We ran DFT-HSE06 on CeCl₆CsTl (P3̄1c) and found that its calculated band gap is 2.63 eV.
We ran r2SCAN with HSE06 band edges on C on O's site in Zr3O3N2 (Cmcm) (site 4c at 0 0.75 0.25, in the growth that favours it most) (remark: further charges may be stable) and found that its formation energy with Fermi level at valence band top (charge +4) is -3.59 eV, its formation energy with Fermi level at valence band top (charge +3) is -1.41 eV, its formation energy with Fermi level at valence band top (charge +1) is 2.02 eV, its formation energy with Fermi level at valence band top (charge 0) is 4.46 eV and its formation energy with Fermi level at valence band top (charge -1) is 5.99 eV.